First-principles data

ThIF3 in P21/m
functional: r²SCAN+rVV10
unit cell volume: 197.0 Å³
number of atoms in the cell: 10
volume per atom: 19.70 Å³

CuZn2Ta2O8 in C2/c
functional: r²SCAN+U
unit cell volume: 582.4 Å³
number of formula units Z: 4

kyawthuite (BiSbO4) in C2/c
functional: r²SCAN+rVV10
unit cell volume (24 atoms): 310.1 Å³
volume per atom: 12.92 Å³

CaPdAlGe in R3m
functional: PBEsol
unit cell volume (hexagonal axes, Z = 3): 244.4 Å³

CoVSi2 in P4/mmm
functional: r²SCAN
unit cell volume: 45.89 Å³
number of formula units Z: 1

Hf2GaC in P63/mmc
functional: r²SCAN
unit cell volume: 129.6 Å³
number of atoms in the cell: 8
volume per atom: 16.20 Å³

Ho3Pt7Ge4 in C2/m
functional: r²SCAN
unit cell volume: 492.0 Å³
number of formula units Z: 2

Lu4PN3 in Pm-3m
functional: PET-MAD-S 1.6 (machine-learned potential)
unit cell volume (8 atoms): 122.2 Å³

Cs2Rb3KBr6 in C2/m
functional: r²SCAN+rVV10
unit cell volume: 999.8 Å³
number of atoms in the cell: 24

Ba2WTiO6 in Fm-3m
functional: HSE06
unit cell volume (Z = 4): 514.3 Å³

CsBaPt2As2 in P-6m2
functional: r²SCAN
unit cell volume: 169.2 Å³
number of formula units Z: 1

Nb3S2 in I4/mmm
functional: r²SCAN+rVV10
unit cell volume: 172.4 Å³
number of atoms in the cell: 10